DFT results

crystal  space group  functional  remark  result
strontium plumbate (SrPbO3)  Imma  GGA-PBEsol  -  volume of the unit cell (Z = 4) 295.0 Å³
ZrHfCN  R3m  GGA-PBEsol  -  volume of the unit cell (hexagonal axes, 12 atoms) 144.5 Å³; volume per atom 12.04 Å³
Cs2YF5  P4/mmm  r²SCAN  -  volume of the unit cell 202.0 Å³; number of formula units Z 1
tetragonal copper(I) iodide  -  PBE+D3(BJ)  -  volume of the unit cell 101.7 Å³; number of atoms in the cell 4
Hf3Ni3Sb4  I-43d  HSE06+D3  -  volume of the unit cell (40 atoms) 700.4 Å³
Fr4CuBr3  Cmmm  MS1  -  volume of the unit cell (Z = 2) 848.5 Å³; volume per atom 53.03 Å³
chalcopyrite magnesium silicon nitride  I-42d  HSE  -  volume of the unit cell 168.5 Å³; number of atoms in the cell 16
VCuPd2  F222  MACE-MPA-0 (machine-learned potential)  -  volume of the unit cell 224.8 Å³; number of formula units Z 4
YScPd2Ga2  P-3m1  r²SCAN+SOC  -  volume of the unit cell 111.7 Å³; number of formula units Z 1; volume per atom 18.62 Å³
Pd3Ge2  P-3m1  optB88-vdW  -  volume of the unit cell (5 atoms) 84.96 Å³
CuAu5  Cmmm  r²SCAN  -  volume of the unit cell 199.4 Å³; number of atoms in the cell 12; volume per atom 16.62 Å³
Mg2Ir2Al  Immm  r²SCAN  -  volume of the unit cell (10 atoms) 168.0 Å³
ordered In0.5Ga0.5Sb  P3m1  PET-OMAD-S (machine-learned potential)  -  volume of the unit cell 126.1 Å³; number of atoms in the cell 4
MnZn3  Pm-3m  BLYP  not the ground state  volume of the unit cell (4 atoms) 56.38 Å³
Mn2TiGe  Fm-3m  r²SCAN  -  volume of the unit cell (16 atoms) 224.2 Å³; volume per atom 14.01 Å³
digallium pentatelluride (Ga2Te5)  I4/m  r²SCAN+D4  -  volume of the unit cell 443.6 Å³; number of formula units Z 2
Li2BeGeO4  Pc  GGA-PBE  -  volume of the unit cell (Z = 2) 154.6 Å³
IrPt2Sn4  R-3m  r²SCAN  -  volume of the unit cell (hexagonal axes, Z = 3) 441.4 Å³
AuGeSb  F-43m  OFR2  -  volume of the unit cell (12 atoms) 275.1 Å³
NbRuGe  P-6m2  GGA-PBEsol  -  volume of the unit cell (3 atoms) 45.28 Å³; volume per atom 15.09 Å³
CuAsO4  C2/c  r²SCAN  -  volume of the unit cell 323.8 Å³; number of formula units Z 4
Ag8In  I4/mmm  r²SCAN  -  volume of the unit cell 319.7 Å³; number of atoms in the cell 18
Cs2TeCl2F4  C2/c  r²SCAN  -  volume of the unit cell (36 atoms) 997.6 Å³
CoIn2Te4  C2  GGA-PBEsol  -  volume of the unit cell 437.9 Å³; number of atoms in the cell 14; volume per atom 31.28 Å³